{"compound": "zinc-blende GaAs", "space_group": "F-43m", "system": "S_As-V_Ga", "method": "r²SCAN", "acceptor ionization energy (0/-1) [eV]": 0.10, "(-1/-2) level relative to the valence band maximum [eV]": 0.34}
{"compound": "monoclinic ZrO2", "space_group": "P21/c", "system": "Al on Zr's site next to a vacancy of O", "method": "HSE06", "remark": "at or just beyond a band edge in HSE06", "(-1/-2) level relative to the valence band maximum [eV]": 5.25, "(-1/-2) level's depth below the conduction band minimum [eV]": -0.04}
{"compound": "1T-HfS2", "space_group": "P-3m1", "system": "Al on Hf's site", "method": "r2SCAN+rVV10 with HSE06 band edges", "remark": "further charges may be stable", "acceptor ionization energy (0/-1) [eV]": 0.19, "(0/-1) level's depth below the conduction band minimum [eV]": 1.67}
{"compound": "amorphous HfO2", "system": "Ga on Hf's site, mean over sites", "method": "HSE06", "remark": "this method failed its lab check; a learned potential made the glass", "(-1/-3) level relative to the valence band maximum [eV]": 4.52, "(-1/-3) level's depth below the conduction band minimum [eV]": 1.09}
{"compound": "RuYNaH6", "space_group": "F-43m", "system": "Y_Na", "method": "HSE06", "(+2/+1) level relative to the valence band maximum [eV]": 3.44, "(+2/+1) level's depth below the conduction band minimum [eV]": 0.50}
{"compound": "Cd4Se3S", "space_group": "Pmn21", "system": "Se on Cd's site, site 2a at 0 0.83 0.48", "method": "HSE06", "(+2/+1) level relative to the valence band maximum [eV]": 0.23, "(+2/+1) level's depth below the conduction band minimum [eV]": 1.49, "(+1/0) level relative to the valence band maximum [eV]": 0.52, "donor ionization energy (+1/0) [eV]": 1.21}
{"compound": "tilasite (CaMgAsO4F)", "system": "H_i", "method": "HSE06", "(+1/-1) level relative to the valence band maximum [eV]": 4.45, "(+1/-1) level's depth below the conduction band minimum [eV]": 1.86}
{"compound": "ilmenite-type TiMgO3", "system": "Ti_Mg", "method": "DD-RSH-CAM", "(+2/+1) level relative to the valence band maximum [eV]": 4.01}